Simulation summary

* ordered W$_{0.5}$Mo$_{0.5}$O$_{3}$ (Fm$\bar{3}$m, cubic): TPSS volume of the conventional unit cell (32 atoms) 449.7 Å³
* wurtzite beryllium selenide (P6$_{3}$mc, hexagonal): PBEsol volume of the conventional unit cell 67.30 Å³, number of atoms in the cell 4
* Y-Ru-Sn compound Y$_{2}$Ru$_{3}$Sn$_{5}$ (Ibam, orthorhombic): r2SCAN volume of the conventional unit cell (Z = 4) 854.0 Å³
* hafnium tin oxide HfSnO$_{4}$ (P$\bar{4}$m2, tetragonal): PBEsol volume of the conventional unit cell 67.27 Å³, number of atoms in the cell 6
* strontium tin oxide (R$\bar{3}$, rhombohedral): SOGGA11 volume of the conventional unit cell (hexagonal axes, Z = 6) 469.2 Å³
* antifluorite dipotassium sulfide: PBE volume of the conventional unit cell 412.2 Å³, number of atoms in the cell 12
* strontium scandium sulfide SrSc$_{2}$S$_{4}$ (P2$_{1}$/m, monoclinic): r2SCAN volume of the conventional unit cell (14 atoms) 340.6 Å³
* Cd$_{2}$ZnS$_{2}$Se (I$\bar{4}$m2, tetragonal): PBEsol volume of the conventional unit cell 286.2 Å³, number of atoms in the cell 12
* zirconium molybdenum germanide Zr$_{4}$MoGe$_{3}$ (I4/mcm, tetragonal): PET-MAD-S 1.6 (machine-learned potential) volume of the conventional unit cell (Z = 4) 590.9 Å³
* niobium(V) iodide (P$\bar{1}$, triclinic): rVV10 volume of the conventional unit cell (12 atoms) 465.6 Å³
* cesium potassium tantalum oxide CsKTa$_{2}$O$_{6}$ (Fm$\bar{3}$m, cubic): rMS-RPBEl volume of the conventional unit cell (40 atoms) 545.6 Å³, volume per atom 13.64 Å³
* CeIrPN (P4/nmm, tetragonal): r2SCAN volume of the conventional unit cell (8 atoms) 131.6 Å³
* tungsten tin sulfide WSnS$_{4}$ (P$\bar{6}$m2, hexagonal): r2SCAN+D3(BJ) volume of the conventional unit cell (6 atoms) 120.5 Å³
* cesium copper telluride CsCuTe$_{4}$ (P2$_{1}$/c, monoclinic): r2SCAN+rVV10 volume of the conventional unit cell (24 atoms) 850.3 Å³
* gadolinium disulfide (P2$_{1}$/c, monoclinic): r2SCAN volume of the conventional unit cell (12 atoms) 248.9 Å³
* SiSe2 (P6222): r2SCAN volume of the conventional unit cell 285.7 Å³, number of atoms in the cell 9, volume per atom 31.74 Å³
* W2SnGeO8 (Cmm2): PBEsol volume of the conventional unit cell 305.5 Å³, number of formula units Z 2, volume per atom 12.73 Å³
* α-disodium disulfide: PET-MAD-S 1.6 (machine-learned potential) volume of the conventional unit cell (12 atoms) 267.0 Å³
* rubidium potassium sulfide RbKS (Pnma, orthorhombic): r2SCAN volume of the conventional unit cell (12 atoms) 390.0 Å³, volume per atom 32.50 Å³
* Zn$_{8}$S$_{7}$Se (P3m1, trigonal): Stillinger-Weber (force field) volume of the conventional unit cell 322.9 Å³, number of formula units Z 1, volume per atom 20.18 Å³
* Sc2Ni3Ru (R-3m): r2SCAN volume of the conventional unit cell (hexagonal axes) 253.3 Å³, number of formula units Z 3, volume per atom 14.07 Å³
* chromium nickel germanide Cr$_{6}$Ni$_{16}$Ge$_{7}$ (I$\bar{4}$2m, tetragonal): PBE volume of the conventional unit cell 726.2 Å³, number of formula units Z 2, volume per atom 12.52 Å³
* chalcopyrite CuGaTe2 (I-42d): HSE06 volume of the conventional unit cell (Z = 4) 442.3 Å³, volume per atom 27.64 Å³
* Ta$_{5}$Sb$_{2}$As$_{2}$ (C2/m, monoclinic): PBEsol volume of the conventional unit cell (Z = 2) 342.2 Å³
* lead bismuth sulfide Pb$_{2}$Bi$_{2}$S$_{7}$ (Imma, orthorhombic): PBEsol volume of the conventional unit cell 1134 Å³, number of atoms in the cell 44
* GeTiO$_{3}$ (R$\bar{3}$, rhombohedral): r2SCAN+rVV10 volume of the conventional unit cell (hexagonal axes) 414.1 Å³, number of atoms in the cell 30, volume per atom 13.80 Å³
* hafnium tungsten oxide Hf$_{3}$WO$_{8}$ (Pmmm, orthorhombic): PET-OMAD-S (machine-learned potential) volume of the conventional unit cell 124.7 Å³, number of formula units Z 1, volume per atom 10.39 Å³
* cesium silver copper fluoride CsAgCuF$_{6}$ (C2/c, monoclinic): r2SCAN+rVV10 volume of the conventional unit cell (36 atoms) 571.0 Å³
* Na3AsSe3 (P213): r2SCAN+rVV10 volume of the conventional unit cell 680.1 Å³, number of atoms in the cell 28, volume per atom 24.29 Å³
* C16H18N2O3S (P-1): r2SCAN+rVV10 volume of the conventional unit cell 731.2 Å³, number of formula units Z 2
* Ra$_{2}$ScSbO$_{6}$ (Fm$\bar{3}$m, cubic): PET-MAD-S 1.6 (machine-learned potential) volume of the conventional unit cell 585.8 Å³, number of atoms in the cell 40
* galena (lead sulphide): r2SCAN volume of the conventional unit cell (8 atoms) 213.7 Å³, volume per atom 26.72 Å³